At the PET-OMat-S (machine-learned potential) level, SiTe2 in Pa-3 shows a conventional cell volume (12 atoms) of 324.6 Å³.

At the r2SCAN+U level, In2MoO5 in P21/c shows a cell volume V of 389.8 Å³ and a number of atoms in the cell of 32.

At the r2SCAN meta-GGA level, Yb3Sn5 in Cmcm shows a volume of the unit cell (Z = 4) of 845.4 Å³.

According to r2SCAN meta-GGA, Li5Ir2AlSi2 in R3m has a unit cell volume (hexagonal axes) of 396.3 Å³, a number of atoms in the cell of 30 and a volume per atom of 13.21 Å³.

According to HSE06 hybrid DFT, ordered LiAl0.25Ga0.75Se2 in I-4m2 has a unit cell volume of 737.6 Å³ and a number of atoms in the cell of 32.

According to r2SCAN meta-GGA, Y2Zr5N8 in C2/m has a cell volume of 400.8 Å³ and a number of atoms in the cell of 30.

According to SevenNet-0 (machine-learned potential), ordered Cd0.5Hg0.5Se0.25Te0.75 in Pmm2 has a cell volume of 281.1 Å³ and a number of atoms in the cell of 8.

According to optB88-vdW, HfSiC2 in R3m has a unit cell volume (hexagonal axes) of 157.4 Å³ and a number of atoms in the cell of 12.

At the r2SCAN+SOC level, Zr2NbC in P-6m2 shows a conventional cell volume of 140.2 Å³ and a number of atoms in the cell of 8.

At the PET-OMAD-S (machine-learned potential) level, In2Al3GaAs4Sb2 in P1 shows a unit-cell volume (12 atoms) of 317.2 Å³.

According to DFT (PBE), InAlPSb in P3m1 has a cell volume of 111.8 Å³, a number of atoms in the cell of 4 and a volume per atom of 27.95 Å³.

At the r2SCAN meta-GGA level, Ti6RhPd in Pm-3 shows a volume of the unit cell of 126.6 Å³, a number of atoms in the cell of 8 and a volume per atom of 15.83 Å³.

At the PW91 level, KO4Br in I41/a shows a unit cell volume (Z = 4) of 407.7 Å³.

According to BLYP, CdZnTe2 in P3m1 has a cell volume of 140.8 Å³ and a number of formula units Z of 1.

At the DFT (PBEsol) level, B11 TiAu shows a conventional cell volume (Z = 2) of 65.71 Å³.

At the DFT (PBEsol) level, Cd3In2O6 in R3m shows a cell volume (hexagonal axes, Z = 3) of 495.0 Å³ and a volume per atom of 15.00 Å³.

At the HSEsol level, FeTe2O5Br in P2_1/c shows a cell volume (72 atoms) of 1179 Å³.

According to HSE06 hybrid DFT, YZrAs in P4/nmm has a cell volume of 133.2 Å³ and a number of formula units Z of 2.

According to r2SCAN+U+rVV10, KAg2MnCl8 in P-1 has a unit cell volume of 293.0 Å³ and a number of atoms in the cell of 12.

According to DFT (PBE), B27 FeB has a unit cell volume of 64.22 Å³ and a number of atoms in the cell of 8.

At the HSE03 level, V3TiC2Ge2 in P3m1 shows a volume of the conventional unit cell (Z = 1) of 95.13 Å³.

According to PET-MAD-S 1.6 (machine-learned potential), ZnO in P6_422 has a unit cell volume (6 atoms) of 63.44 Å³.

According to r2SCAN meta-GGA, gamma TiAl has a cell volume V (Z = 1) of 32.18 Å³.

At the PET-OMAD-S (machine-learned potential) level, HfPdCuGa in F-43m shows a cell volume V (16 atoms) of 243.6 Å³ and a volume per atom of 15.23 Å³.